First-principles data

At the r2SCAN level, GaTaHf in No. 46 shows a partial DOS of Hf 5d states at EF per eV and Hf atom of 0.45, a partial DOS of Ta 5d states at EF per eV and Ta atom of 0.43, a partial DOS of Ga 4s states at EF per eV and Ga atom of 0.007 and a partial DOS of Ga 4p states at EF per eV and Ga atom of 0.094.
At the r2SCAN level, InZn₃Pd₄Sr₂ in No. 115 shows a partial DOS of Sr 4d states at EF per eV and Sr atom of 0.42, a partial DOS of Pd 4d states at EF per eV and Pd atom of 0.14, a partial DOS of Zn 3d states at EF per eV and Zn atom of 0.006, a partial DOS of In 5s states at EF per eV and In atom of 0.077 and a partial DOS of In 5p states at EF per eV and In atom of 0.76.
At the r²SCAN+rVV10 level, NbTeSe₄ in No. 15 shows a partial DOS of Nb 4d states at EF per eV and Nb atom of 0.21, a partial DOS of Te 5s states at EF per eV and Te atom of 0.011, a partial DOS of Te 5p states at EF per eV and Te atom of 0.73 and a partial DOS of Se 4p states at EF per eV and Se atom of 0.32.
At the r2SCAN level, In₂Ag₁₅Ca₂ in No. 166 shows a partial DOS of Ca 3d states at EF per eV and Ca atom of 0.39, a partial DOS of Ag 4d states at EF per eV and Ag atom of 0.045, a partial DOS of In 5s states at EF per eV and In atom of 0.079 and a partial DOS of In 5p states at EF per eV and In atom of 0.81.
At the r²SCAN+rVV10 level, SnAlS₂ in No. 156 shows a partial DOS of Al 3p states at EF per eV and Al atom of 0.010, a partial DOS of Sn 5s states at EF per eV and Sn atom of 0.080, a partial DOS of Sn 5p states at EF per eV and Sn atom of 0.31 and a partial DOS of S 3p states at EF per eV and S atom of 0.052.
At the r2SCAN level, MnNiRhSn in I-4m2 shows a partial DOS of Mn 3d states at EF per eV and Mn atom of 0.22, a partial DOS of Ni 3d states at EF per eV and Ni atom of 0.33, a partial DOS of Rh 4d states at EF per eV and Rh atom of 0.38, a partial DOS of Sn 5s states at EF per eV and Sn atom of 0.037 and a partial DOS of Sn 5p states at EF per eV and Sn atom of 0.31.
At the r2SCAN level, AlCu₂PdSc₄ in No. 166 shows a partial DOS of Sc 3d states at EF per eV and Sc atom of 0.89, a partial DOS of Pd 4d states at EF per eV and Pd atom of 0.12, a partial DOS of Cu 3d states at EF per eV and Cu atom of 0.12 and a partial DOS of Al 3p states at EF per eV and Al atom of 0.33.
At the r²SCAN+U level, PuMn₃Cs₂F₁₂ in No. 12 shows a partial DOS of Mn 3d states at EF per eV and Mn atom of 0.38, a partial DOS of Pu 6d states at EF per eV and Pu atom of 0.002, a partial DOS of Pu 5f states at EF per eV and Pu atom of 4.88 and a partial DOS of F 2p states at EF per eV and F atom of 0.060.
At the r2SCAN level, MoNb₆Ti in No. 65 shows a partial DOS of Ti 3d states at EF per eV and Ti atom of 1.67, a partial DOS of Nb 4d states at EF per eV and Nb atom of 0.99 and a partial DOS of Mo 4d states at EF per eV and Mo atom of 0.63.
According to r2SCAN, Al₂AuRu in No. 123 has a partial DOS of Ru 4d states at EF per eV and Ru atom of 0.42, a partial DOS of Au 5d states at EF per eV and Au atom of 0.090 and a partial DOS of Al 3p states at EF per eV and Al atom of 0.17.
At the r2SCAN level, GaY₆Se₅ in No. 12 shows a partial DOS of Y 4d states at EF per eV and Y atom of 0.59, a partial DOS of Ga 4s states at EF per eV and Ga atom of 0.004, a partial DOS of Ga 4p states at EF per eV and Ga atom of 0.17 and a partial DOS of Se 4p states at EF per eV and Se atom of 0.065.
At the r2SCAN level, Pd₇As₂Se₂ in No. 12 shows a partial DOS of Pd 4d states at EF per eV and Pd atom of 0.28, a partial DOS of As 4s states at EF per eV and As atom of 0.068, a partial DOS of As 4p states at EF per eV and As atom of 0.33 and a partial DOS of Se 4p states at EF per eV and Se atom of 0.46.
According to r2SCAN, Mn₆MgGe₆ in No. 71 has a partial DOS of Mn 3d states at EF per eV and Mn atom of 0.52, a partial DOS of Ge 4s states at EF per eV and Ge atom of 0.018 and a partial DOS of Ge 4p states at EF per eV and Ge atom of 0.18.
According to r²SCAN+rVV10, TeSeF in No. 2 has a partial DOS of Te 5s states at EF per eV and Te atom of 0.003, a partial DOS of Te 5p states at EF per eV and Te atom of 0.087, a partial DOS of Se 4p states at EF per eV and Se atom of 0.018 and a partial DOS of F 2p states at EF per eV and F atom of 0.005.
At the r2SCAN level, ZnRh₃Mo₂ in No. 123 shows a partial DOS of Mo 4d states at EF per eV and Mo atom of 0.72, a partial DOS of Rh 4d states at EF per eV and Rh atom of 0.45 and a partial DOS of Zn 3d states at EF per eV and Zn atom of 0.014.
According to r2SCAN, Zn₄RhSc₅ in No. 123 has a partial DOS of Sc 3d states at EF per eV and Sc atom of 0.97, a partial DOS of Rh 4d states at EF per eV and Rh atom of 0.51 and a partial DOS of Zn 3d states at EF per eV and Zn atom of 0.019.
At the r2SCAN level, La5Co5Ga in Cmcm shows a partial DOS of La 5d states at EF per eV and La atom of 0.66, a partial DOS of La 4f states at EF per eV and La atom of 0.082, a partial DOS of Co 3d states at EF per eV and Co atom of 0.53, a partial DOS of Ga 4s states at EF per eV and Ga atom of 0.034 and a partial DOS of Ga 4p states at EF per eV and Ga atom of 0.46.
At the r2SCAN level, Ag₅Pd₆Te in No. 71 shows a partial DOS of Pd 4d states at EF per eV and Pd atom of 0.26, a partial DOS of Ag 4d states at EF per eV and Ag atom of 0.050, a partial DOS of Te 5s states at EF per eV and Te atom of 0.065 and a partial DOS of Te 5p states at EF per eV and Te atom of 0.59.
At the r2SCAN level, PdNiLaGe₂ in No. 129 shows a partial DOS of La 5d states at EF per eV and La atom of 0.68, a partial DOS of La 4f states at EF per eV and La atom of 0.086, a partial DOS of Ni 3d states at EF per eV and Ni atom of 0.51, a partial DOS of Pd 4d states at EF per eV and Pd atom of 0.43, a partial DOS of Ge 4s states at EF per eV and Ge atom of 0.043 and a partial DOS of Ge 4p states at EF per eV and Ge atom of 0.44.
At the r2SCAN level, La3Ga4Si2 in C2/m shows a partial DOS of La 5d states at EF per eV and La atom of 0.56, a partial DOS of La 4f states at EF per eV and La atom of 0.056, a partial DOS of Ga 4s states at EF per eV and Ga atom of 0.009, a partial DOS of Ga 4p states at EF per eV and Ga atom of 0.12 and a partial DOS of Si 3p states at EF per eV and Si atom of 0.089.
According to r2SCAN, Co₂Sc₁₃ in No. 2 has a partial DOS of Sc 3d states at EF per eV and Sc atom of 0.85 and a partial DOS of Co 3d states at EF per eV and Co atom of 0.34.
According to r²SCAN+rVV10, La4Bi2Sb in I-42d has a partial DOS of La 5d states at EF per eV and La atom of 1.35, a partial DOS of La 4f states at EF per eV and La atom of 0.10, a partial DOS of Bi 6s states at EF per eV and Bi atom of 0.008, a partial DOS of Bi 6p states at EF per eV and Bi atom of 0.11, a partial DOS of Sb 5s states at EF per eV and Sb atom of 0.008 and a partial DOS of Sb 5p states at EF per eV and Sb atom of 0.11.
According to r2SCAN, Ga₃NiNb₂ in No. 194 has a partial DOS of Nb 4d states at EF per eV and Nb atom of 0.52, a partial DOS of Ni 3d states at EF per eV and Ni atom of 0.41, a partial DOS of Ga 4s states at EF per eV and Ga atom of 0.007 and a partial DOS of Ga 4p states at EF per eV and Ga atom of 0.085.
According to r2SCAN, TiNb2S4 in C2/m has a partial DOS of Ti 3d states at EF per eV and Ti atom of 1.10, a partial DOS of Nb 4d states at EF per eV and Nb atom of 0.40 and a partial DOS of S 3p states at EF per eV and S atom of 0.063.
According to r2SCAN, Al₃CoMn₂ in No. 123 has a partial DOS of Mn 3d states at EF per eV and Mn atom of 0.54, a partial DOS of Co 3d states at EF per eV and Co atom of 0.45 and a partial DOS of Al 3p states at EF per eV and Al atom of 0.16.
At the r2SCAN level, InZnSc in No. 186 shows a partial DOS of Sc 3d states at EF per eV and Sc atom of 0.37, a partial DOS of Zn 3d states at EF per eV and Zn atom of 0.006, a partial DOS of In 5s states at EF per eV and In atom of 0.004 and a partial DOS of In 5p states at EF per eV and In atom of 0.097.
According to r2SCAN, Ag₄CaGe₂ in No. 65 has a partial DOS of Ca 3d states at EF per eV and Ca atom of 0.25, a partial DOS of Ag 4d states at EF per eV and Ag atom of 0.056, a partial DOS of Ge 4s states at EF per eV and Ge atom of 0.062 and a partial DOS of Ge 4p states at EF per eV and Ge atom of 0.43.
According to r2SCAN, TaSc₂B₆ in No. 191 has a partial DOS of Sc 3d states at EF per eV and Sc atom of 0.35, a partial DOS of Ta 5d states at EF per eV and Ta atom of 0.36 and a partial DOS of B 2p states at EF per eV and B atom of 0.069.
According to r2SCAN, WNi6Pt5 in Immm has a partial DOS of W 5d states at EF per eV and W atom of 0.64, a partial DOS of Ni 3d states at EF per eV and Ni atom of 0.95 and a partial DOS of Pt 5d states at EF per eV and Pt atom of 0.63.
According to r2SCAN, Zn₂PtPd in No. 123 has a partial DOS of Pd 4d states at EF per eV and Pd atom of 0.11, a partial DOS of Pt 5d states at EF per eV and Pt atom of 0.11 and a partial DOS of Zn 3d states at EF per eV and Zn atom of 0.007.
According to r2SCAN, LaRh3In2 in P6/mmm has a partial DOS of La 5d states at EF per eV and La atom of 0.30, a partial DOS of La 4f states at EF per eV and La atom of 0.040, a partial DOS of Rh 4d states at EF per eV and Rh atom of 0.56, a partial DOS of In 5s states at EF per eV and In atom of 0.036 and a partial DOS of In 5p states at EF per eV and In atom of 0.53.
According to r2SCAN, AlNiTh in No. 189 has a partial DOS of Th 6d states at EF per eV and Th atom of 0.44, a partial DOS of Th 5f states at EF per eV and Th atom of 0.13, a partial DOS of Ni 3d states at EF per eV and Ni atom of 0.20 and a partial DOS of Al 3p states at EF per eV and Al atom of 0.20.